Simulation summary

Rb<sub>2</sub>ClBr [No. 123]; PET-OMAD-S (machine-learned potential); unit cell volume: 126.3 Å³; number of atoms in the cell: 4; volume per atom: 31.56 Å³
AuK<sub>3</sub>CsCl<sub>3</sub> [No. 221]; BEEF-vdW; cell volume V (8 atoms): 313.1 Å³
V<sub>2</sub>Ca<sub>2</sub>O<sub>6</sub>F [No. 1]; PBE+U; conventional cell volume: 261.8 Å³; number of atoms in the cell: 22
orthorhombic LiNO₂ [Amm2, orthorhombic]; PBEsol+D3; cell volume (Z = 2): 94.09 Å³